Computed values

Os2ErSi2 (No. 139) / r2SCAN / plasma frequency ωp: 4.81 eV / Fermi velocity vF (rms): 5.36 ×10⁵ m/s / ρ0λ product: 11.9 ×10⁻¹⁶ Ω m² / minimum unscreened plasma frequency: 4.45 eV / maximum plasma frequency: 5.47 eV / resistivity × MFP along the best axis: 9.33 ×10⁻¹⁶ Ω m²
PdCo2V (No. 166) / r2SCAN / plasma frequency ωp: 3.14 eV / Fermi velocity vF (rms): 2.87 ×10⁵ m/s / ρ0λ product: 17.2 ×10⁻¹⁶ Ω m² / minimum unscreened plasma frequency: 2.81 eV / maximum plasma frequency: 3.29 eV / resistivity × MFP along the best axis: 15.7 ×10⁻¹⁶ Ω m²